| Formula | Space group | Method | Result |
|---|---|---|---|
| BaHg | Pm$\bar{3}$m | r²SCAN | cell volume V (Z = 1) 72.24 Å³ |
| CdSb | P4/mmm | MACE-MPA-0 (machine-learned potential) | cell volume V (4 atoms) 116.7 Å³ |
| WMoN$_2$ | P3m1 | LDA | unit-cell volume 45.41 Å³; number of formula units Z 1 |
| CuTi2O2(PO4)2 | P21/c | r²SCAN+U | unit cell volume 352.5 Å³; number of atoms in the cell 30 |
| P$_2$Se$_5$ | P2$_1$/c | BEEF-vdW | cell volume (28 atoms) 925.7 Å³ |
| BiGaTe$_3$ | Cmc2$_1$ | HSE06+D3(BJ) | unit cell volume (20 atoms) 650.7 Å³ |
| Ca$_4$Ag$_3$Ge | R$\bar{3}$m | PBEsol | volume of the unit cell (hexagonal axes) 569.5 Å³; number of atoms in the cell 24 |
| Ba$_2$MoF$_7$ | P1 | r²SCAN+U | volume of the conventional unit cell (Z = 2) 324.2 Å³ |
| wulfenite (PbMoO$_4$) | I4$_1$/a | LDA | conventional cell volume 337.9 Å³; number of atoms in the cell 24; volume per atom 14.08 Å³ |
| ThZrSb | P4/nmm | r²SCAN | cell volume V (6 atoms) 163.1 Å³ |
| SiSF$_8$ | P$\bar{4}$ | HSE06+D3 | unit-cell volume (40 atoms) 693.6 Å³; volume per atom 17.34 Å³ |
| FeCoPd$_2$ | Fm$\bar{3}$m | PET-OMat-S (machine-learned potential) | unit cell volume (Z = 4) 220.1 Å³ |